DFT results

* Y2Rh3Sn5 (space group Cmc21): r2SCAN cell volume 840.4 Å³, number of atoms in the cell 40
* Be1 Cd1 S4 Zn2 (space group P-42m, no. 111): SCAN unit cell volume (Z = 1) 154.4 Å³, volume per atom 19.30 Å³
* Al3 Cu2 Ga1 (space group P-4m2, no. 115): PBEsol cell volume V 93.52 Å³, number of formula units Z 1
* In31 P32 V1 (space group P-43m, no. 215): r2SCAN+rVV10 unit cell volume (64 atoms) 1620 Å³, volume per atom 25.32 Å³
* Pb1 S2 Se2 Sn3 (space group Cmmm, no. 65): PBEsol volume of the conventional unit cell 408.4 Å³, number of formula units Z 2
* N1 P1 Ru1 (space group Pmn2_1, no. 31): r2SCAN unit-cell volume 69.10 Å³, number of formula units Z 2
* Pd3Mg (space group I4/mmm): MACE-MPA-0 (machine-learned potential) conventional cell volume (Z = 2) 126.8 Å³, volume per atom 15.85 Å³
* CsIrO4 (space group C2/c): r2SCAN unit cell volume (24 atoms) 506.2 Å³
* S1 Se1 Sn1 (space group Imma, no. 74): r2SCAN unit cell volume (Z = 8) 610.4 Å³, volume per atom 25.43 Å³
* lead monosulfide (space group P4/mnc, no. 128): r2SCAN+rVV10 unit cell volume (Z = 30) 1580 Å³, volume per atom 26.34 Å³
* BaCaO2 (space group P63/mmc): HSEsol unit cell volume 131.0 Å³, number of formula units Z 2
* wurtzite cadmium(II) selenide: TM unit cell volume (4 atoms) 114.0 Å³